Computed values

1. La2ZnIrO6 in P21/c: HSE06 volume of the unit cell 251.3 Å³, number of formula units Z 2
2. Ba$_{4}$ZnAg$_{3}$Pb$_{4}$ in Imm2, no. 44: SevenNet-l3i5 (machine-learned potential) cell volume 831.6 Å³, number of formula units Z 2
3. Ag4Pd2GaAl in P-6m2: r2SCAN volume of the conventional unit cell 137.8 Å³, number of atoms in the cell 8, volume per atom 17.23 Å³
4. Th$_{3}$Sb$_{4}$ in I$\bar{4}$3d, no. 220: r²SCAN+rVV10 cell volume V 836.6 Å³, number of formula units Z 4, volume per atom 29.88 Å³